Simulation summary

formula; symmetry; method; superconducting gap Δ [meV]; relative spread of SC gap values [%]; London penetration depth λL [nm]; superconducting coherence length [nm]; electronic heat capacity coefficient renormalised by electron-phonon coupling [mJ/(K² mol of formula units)]; density of states at the Fermi level for both spins [per eV per atom]
MoCoP2; P63/mmc; DFT-r2SCAN; 0.19; 75; 54; 340; 6.3; 0.45
MgZr2; R-3m; DFT-r2SCAN; 0.20; 54; 71; 340; 4.8; 0.44